{"formula": "Ca9Sn3N2", "sg": "P-3m1", "case": "T/K = 300", "xc": "r2SCAN", "cutoff frequency for 50% of the phonon heat transport [cm⁻¹]": 51, "cutoff frequency for 90% of the phonon heat transport [cm⁻¹]": 132}
{"formula": "gallium vanadate", "sg": "Cmcm", "case": "V 2p photoelectron line, reference: vanadium, in space group 229", "xc": "r2SCAN", "binding energy relative to the valence band maximum [eV]": 514.36, "BE shift [eV]": 2.26, "initial-state contribution to the core-level shift [eV]": 0.25, "final-state contribution to the core-level shift [eV]": 2.01}
{"formula": "Sc2Hf3Zn2", "sg": "R3m", "xc": "r2SCAN", "mean ε2 over 800–2500 nm (interband only, no Drude term)": 37}
{"formula": "KGaTe2", "sg": "Cccm", "xc": "WC", "hole effective mass (harmonic mean over directions) [m₀]": 0.944}
{"formula": "CdInPSe", "sg": "R3m", "xc": "r2SCAN+rVV10", "percent a-axis strain at 1% volumetric strain": 0.35, "relative change in cell parameter c (%) for a relative volume change of 1%": 0.31}
{"formula": "PbCd2Br6", "sg": "C2/m", "xc": "r2SCAN+rVV10", "avg. Bader charge (Pb) [e]": 1.17, "avg. Bader charge (Cd) [e]": 1.08, "avg. Bader charge (Br) [e]": -0.56}
{"formula": "VNi12Al3", "sg": "P4/mmm", "xc": "r2SCAN", "vanadium electric field gradient (Vzz) [×10²¹ V/m²]": 0.72, "V quadrupolar asymmetry parameter ηQ": 0.00, "magnitude of e²qQ/h at the V site [MHz]": 0.905, "V NQR frequency ν_NQR (highest line) [MHz]": 0.194}
{"formula": "InAsO3", "sg": "Pnma", "xc": "r2SCAN", "energy above the convex hull [meV per atom]": 43, "cohesive energy [eV atom⁻¹]": 4.27, "crystal density [g/cm³]": 6.30}
{"formula": "CdHg3Te4", "sg": "R3m", "case": "2 GPa", "xc": "r2SCAN", "unit-cell parameter a [angstrom]": 4.581, "lattice parameter c [angstrom]": 44.78, "crystal density [g/cm³]": 7.496, "average nearest-neighbor distance [angstrom]": 2.801, "shortest center-to-vertex distance in the Cd coordination polyhedron [angstrom]": 2.798, "maximum distance from Cd to its first-shell neighbors [angstrom]": 2.800}
{"formula": "CaFeO2Cl", "sg": "C2/m", "case": "(001) surface plane, Cl termination above Ca, from the bulk band edges", "xc": "HSE06", "surface electron affinity χ [eV]": 3.20}
{"formula": "BaMg2Se3", "sg": "Immm", "case": "p-type transport", "xc": "HSE06 + SOC", "max. power factor/τ (Seebeck magnitude ≥ 100 μV/K, T = 300 K) [×10¹⁰ W/(m K² s)]": 3.1}
{"formula": "Sc2SnTe4", "sg": "C2/m", "case": "p-type transport", "xc": "r2SCAN + SOC", "remark": "The undoped crystal's own electrons and holes change the coefficient by 10 μV/K or more up to 10¹⁹ per cm³ at 300 K, up to 10²⁰ at 600 K and up to 10²⁰ at 900 K, and the second set's often at heavier doping and lower temperature too. Those values, of which some even have their sign reversed, hang on the gap, and on giving electrons and holes the same relaxation time. r2SCAN usually makes a gap too narrow. HSE06 gives these bands a gap of 0.27 eV", "max. power factor/τ (Seebeck magnitude ≥ 100 μV/K, T = 300 K) [×10¹⁰ W/(m K² s)]": 3.3, "max. power factor/τ (Seebeck magnitude ≥ 100 μV/K, T = 600 K) [×10¹⁰ W/(m K² s)]": 9.5, "max. power factor/τ (Seebeck magnitude ≥ 100 μV/K, T = 900 K) [×10¹⁰ W/(m K² s)]": 17}